Calculations on Na5B6C2N4 (No. 147) with r²SCAN+rVV10 yield a volume of the conventional unit cell (17 atoms) of 305.0 Å³.

Calculations on Y2O2Se (No. 164) with r²SCAN yield a volume of the conventional unit cell (Z = 1) of 86.56 Å³.

With r²SCAN+U, we obtain for Sr7Cu16TiO24 (C2) a volume of the conventional unit cell (Z = 2) of 1255 Å³.

Calculations on PbFCl-type BaBrF with PBE0 yield a volume of the conventional unit cell (Z = 2) of 153.7 Å³.

Calculations on Fe7Ir (No. 229) with r²SCAN yield a volume of the conventional unit cell (16 atoms) of 195.2 Å³ and a volume per atom of 12.20 Å³.

With r²SCAN, we obtain for Li3VS4 (No. 121) a volume of the conventional unit cell of 313.0 Å³ and a number of formula units Z of 2.

Calculations on TaCu3Al (No. 63) with MACE-MPA-0 (machine-learned potential) (remark: doubtful: it relaxed to a cell whose proportions differ from the given one's by over 8%) yield a volume of the conventional unit cell of 277.4 Å³ and a number of formula units Z of 4.

Calculations on BaY2Te4 (No. 62) with r²SCAN yield a volume of the conventional unit cell of 1007 Å³, a number of atoms in the cell of 28 and a volume per atom of 35.97 Å³.

Calculations on FeCo5 (No. 189) with mBEEF yield a volume of the conventional unit cell (Z = 1) of 64.33 Å³ and a volume per atom of 10.72 Å³.

Calculations on YbO (Fm-3m) with SevenNet-0 (machine-learned potential) yield a volume of the conventional unit cell of 106.9 Å³ and a number of formula units Z of 4.

Calculations on α-Cs2MoO4 (No. 62) with r²SCAN yield a volume of the conventional unit cell (28 atoms) of 650.2 Å³.

With PET-OMAD-S (machine-learned potential), we obtain for PdCu2Au2 (No. 12) a volume of the conventional unit cell (10 atoms) of 143.2 Å³ and a volume per atom of 14.32 Å³.

Calculations on RbCd3RhO5 (No. 10) with r²SCAN yield a volume of the conventional unit cell (20 atoms) of 267.8 Å³.

Calculations on YBeB (P63/mmc) with r²SCAN yield a volume of the conventional unit cell of 85.68 Å³ and a number of atoms in the cell of 6.

With r²SCAN, we obtain for Hf3AuN (No. 221) a volume of the conventional unit cell of 84.30 Å³, a number of atoms in the cell of 5 and a volume per atom of 16.86 Å³.

With SCAN, we obtain for CsLuCdS3 (No. 63) a volume of the conventional unit cell of 667.1 Å³ and a number of formula units Z of 4.